{"compound": "ordered InSb₀.₅As₀.₅", "space_group": "I-42d", "method": "HSE06+D3", "unit cell volume [Å³]": 483.4, "number of atoms in the cell": 16, "volume per atom [Å³]": 30.21}
{"compound": "Br1 F2 Na1", "space_group": "R-3m", "method": "PET-MAD-S 1.6 (machine-learned potential)", "unit cell volume (hexagonal axes) [Å³]": 217.7, "number of formula units Z": 3, "volume per atom [Å³]": 18.14}